Experimentally, MoC0.5 (α-Mo2C, orthorhombic, Pbcn) has a Sommerfeld coefficient of 3.41 mJ/(mol K²) (carbon ordered, low-temperature heat capacity). Within r²SCAN, dimolybdenum carbide (Mo2C) (space group P-31m, no. 162) is found to have a superconducting gap Δ of 2.5 meV, a relative spread of the superconducting gap of 30 %, a λL of 60 nm, a coherence length ξ of 17 nm, a renormalized Sommerfeld coefficient γ0(1 + λep) of 9.1 mJ/(K² mol of formula units) and a density of states at the Fermi level for both spins of 0.64 per eV per atom. Nd2TiO5 (space group Pnma) was studied in r²SCAN, where its heat capacity Cv at 50 K equals 24.8 J/(mol K), its heat capacity Cv at 100 K equals 66.4 J/(mol K), its heat capacity Cv at 200 K equals 127.2 J/(mol K), its heat capacity Cv at 298 K equals 156.8 J/(mol K), its heat capacity Cv at 600 K equals 186.4 J/(mol K) and its heat capacity Cv at 1000 K equals 194.4 J/(mol K). AlNi4PZn (space group P4/mmm, no. 123) was studied in PBEsol+DMFT, where its Sommerfeld coefficient γ equals 18.032 mJ/(mol K²). Within PBEsol+DMFT, Co2Ni3Pt2 (space group C2/m, no. 12) (+2.4% uniaxial deformation along [010]) is found to have a Sommerfeld coefficient γ of 111.09 mJ/(mol K²).